Computed values

Task: estimate the r2SCAN+rVV10 result for HgO$_{6}$V$_{2}$ in C2/m, #12.
Answer: conventional cell volume 216.5 Å³ and number of atoms in the cell 18